- SrCr₃(BO₃)₄ [R32]: r2SCAN+U d ln μ/d ln V of the magnetic moment μ 0.40, B 165 GPa
- DyPtBi [F-43m]: DFT (r2SCAN) average partial charge on dysprosium by Bader partitioning 1.65 e, average partial charge on platinum by Bader partitioning -1.48 e, average partial charge on bismuth by Bader partitioning -0.17 e
- TlCu3S3 [Pm-3n], (111) surface: DFT (r2SCAN) surface formation energy 0.34 J/m2
- Sb(0001) in contact with baddeleyite-structured ZrO₂(1̄11): r2SCAN+rVV10 equilibrium interfacial distance d0 2.00 Å
- SrAgVTe₃ [P2₁/m]: r2SCAN+rVV10 DOS(EF) (with SOC) 0.57 per eV per atom
- rhombohedral SrSn₂As₂(0001)/orthorhombic BiF₃(100) contact: r2SCAN+rVV10 with HSE06 band edges (remark: this method failed a lab check: a barrier's change between two metals on one substrate) EF − Ev at the interface 4.64 eV
- Cu4Ag4Ge [I4/mmm]: MACE-MPA-0 (machine-learned potential) (remark: without LO-TO splitting) highest phonon wavenumber at q = 0 (without LO–TO splitting) 178 1/cm
- C₂₈H₃₄N₄O₂ [P1̄]: r2SCAN+rVV10 shifted to the HSE06 gap RI (long-wavelength limit) 1.84, clamped-ion dielectric permittivity ε(∞) 3.38, optical constant n at 589 nm 1.97, birefringence in the long-wavelength limit 0.463, birefringence (λ = 589 nm) 0.717, direct absorption edge (α = 1 μm⁻¹) 2.67 eV